Computed values

At the r²SCAN + spin-orbit coupling level, ScMnCu4Al2 (No. 123) shows an orbital moment per Sc atom (M ∥ c) of 0.003 Bohr magnetons and a m_orb(Sc) for M ∥ a of -0.001 Bohr magnetons. According to r²SCAN + spin-orbit coupling, FeNiPd4 (No. 65) has an orbital moment per Ni atom (M ∥ c) of 0.057 Bohr magnetons and a m_orb(Ni) for M ∥ a of 0.062 Bohr magnetons. According to r²SCAN + spin-orbit coupling, TaNb2VSe8 (No. 160) has an orbital moment per Ta atom (M ∥ c) of -0.028 Bohr magnetons, an orbital moment per V atom (M ∥ c) of -0.011 Bohr magnetons and a m_orb(V) for M ∥ a of -0.003 Bohr magnetons. At the r²SCAN + spin-orbit coupling level, TaFeCo2 (No. 123) shows an orbital moment per Fe atom (M ∥ c) of 0.058 Bohr magnetons, an orbital moment per Co atom (M ∥ c) of 0.025 Bohr magnetons and a m_orb(Co) for M ∥ a of 0.030 Bohr magnetons. According to r²SCAN + spin-orbit coupling, Cr2RhN (No. 187) has a m_orb(Cr) for M ∥ a of -0.011 Bohr magnetons. According to r²SCAN + spin-orbit coupling, Co4Al (I4/m) has an orbital moment per Co atom (M ∥ c) of 0.063 Bohr magnetons and a m_orb(Co) for M ∥ a of 0.063 Bohr magnetons. At the r²SCAN + spin-orbit coupling level, Co3CrS4 (No. 215) shows an orbital moment μL of Co with magnetisation parallel to [110] of 0.077 Bohr magnetons, an orbital moment μL of Cr with magnetisation parallel to [110] of -0.009 Bohr magnetons, an orbital moment per Co atom (M ∥ c) of 0.083 Bohr magnetons and an orbital moment per Cr atom (M ∥ c) of 0.005 Bohr magnetons. At the r²SCAN + spin-orbit coupling level, ZrMn3Rh4 (No. 229) shows a m_orb(Zr) for M ∥ a of -0.005 Bohr magnetons, a m_orb(Mn) for M ∥ a of 0.010 Bohr magnetons and a m_orb(Rh) for M ∥ a of 0.017 Bohr magnetons. At the r²SCAN + spin-orbit coupling level, Mn3FeN (No. 221) shows an orbital moment per N atom (M ∥ c) of -0.002 Bohr magnetons and a m_orb(N) for M ∥ a of 0.000 Bohr magnetons. According to r²SCAN + spin-orbit coupling, RhPd8Cu2 (No. 12) has an orbital magnetic moment of copper with spins along the b axis of 0.003 Bohr magnetons. According to r²SCAN + spin-orbit coupling, Co2RuIr9 (No. 123) has a m_orb(Ru) for M ∥ a of 0.009 Bohr magnetons. According to r²SCAN + spin-orbit coupling, VNiB3 (No. 63) has an orbital magnetic moment of vanadium with spins along the b axis of 0.000 Bohr magnetons, an orbital magnetic moment of nickel with spins along the b axis of 0.003 Bohr magnetons, a m_orb(V) for M ∥ a of -0.002 Bohr magnetons and a m_orb(Ni) for M ∥ a of 0.006 Bohr magnetons. At the r²SCAN + spin-orbit coupling level, Co5PtS8 (No. 216) shows a m_orb(Pt) for M ∥ a of 0.049 Bohr magnetons. At the r²SCAN + spin-orbit coupling level, Hf6FeBi2 (P-62m) shows an orbital moment per Fe atom (M ∥ c) of 0.060 Bohr magnetons and an orbital moment μL of Fe with magnetisation parallel to [120] of 0.047 Bohr magnetons. At the r²SCAN + spin-orbit coupling level, Y2NiRh3 (No. 194) shows an orbital moment per Ni atom (M ∥ c) of 0.034 Bohr magnetons and a m_orb(Ni) for M ∥ a of 0.030 Bohr magnetons. According to r²SCAN + spin-orbit coupling, CrTiF6 (No. 139) has an orbital moment per Cr atom (M ∥ c) of -0.038 Bohr magnetons, an orbital moment per Ti atom (M ∥ c) of -0.001 Bohr magnetons, an orbital moment μL of Cr with magnetisation parallel to [110] of -0.017 Bohr magnetons and an orbital moment μL of Ti with magnetisation parallel to [110] of -0.003 Bohr magnetons. At the r²SCAN + spin-orbit coupling level, K2Co(OH)6 (No. 148) shows an orbital moment per Co atom (M ∥ c) of 0.015 Bohr magnetons and a m_orb(Co) for M ∥ a of 0.045 Bohr magnetons. According to r²SCAN + spin-orbit coupling, TiCr3Al2C2 (P3m1) has a mL(Ti) with the spin axis along [0.50 1 0.12] of -0.004 Bohr magnetons. At the r²SCAN + spin-orbit coupling level, Co3GaGe2 (No. 191) shows an orbital magnetic moment of cobalt with spins along the b axis of 0.040 Bohr magnetons, an orbital moment μL of Co with magnetisation parallel to [210] of 0.031 Bohr magnetons and an orbital moment μL of Ga with magnetisation parallel to [210] of 0.001 Bohr magnetons. At the r²SCAN + spin-orbit coupling level, Ra2MnTaO6 (I4/mmm) shows an orbital moment per Mn atom (M ∥ c) of -0.032 Bohr magnetons and an orbital moment μL of Mn with magnetisation parallel to [1 −1 0] of -0.005 Bohr magnetons. According to r²SCAN + spin-orbit coupling, Sc2FeIn8 (No. 123) has an orbital moment per Fe atom (M ∥ c) of 0.073 Bohr magnetons and a m_orb(Fe) for M ∥ a of 0.079 Bohr magnetons. According to r²SCAN + spin-orbit coupling, CrNiPt3 (No. 63) has a m_orb(Cr) for M ∥ a of 0.097 Bohr magnetons and an orbital moment per Cr atom (M ∥ c) of 0.089 Bohr magnetons. According to r²SCAN + spin-orbit coupling, Y6VBi2 (No. 189) has an orbital moment per V atom (M ∥ c) of -0.031 Bohr magnetons and a m_orb(V) for M ∥ a of -0.040 Bohr magnetons. At the r²SCAN + spin-orbit coupling level, CrWN2 (No. 38) shows an orbital moment per W atom (M ∥ c) of -0.002 Bohr magnetons and an orbital magnetic moment of tungsten with spins along the b axis of -0.004 Bohr magnetons. At the r²SCAN + spin-orbit coupling level, Sc12Fe6Sb (No. 204) shows a m_orb(Fe) for M ∥ a of 0.037 Bohr magnetons. According to r²SCAN + spin-orbit coupling, Mn3Co2 (No. 166) has an orbital moment per Co atom (M ∥ c) of 0.046 Bohr magnetons and an orbital moment μL of Co with magnetisation parallel to [210] of 0.047 Bohr magnetons. At the r²SCAN + spin-orbit coupling level, La3CrIn3Ge2 (P-62m) shows a m_orb(La) for M ∥ a of 0.001 Bohr magnetons and a m_orb(Cr) for M ∥ a of -0.033 Bohr magnetons. According to r²SCAN + spin-orbit coupling, Fr3PtO4 (No. 139) has a m_orb(Pt) for M ∥ a of 0.154 Bohr magnetons and a m_orb(O) for M ∥ a of 0.003 Bohr magnetons.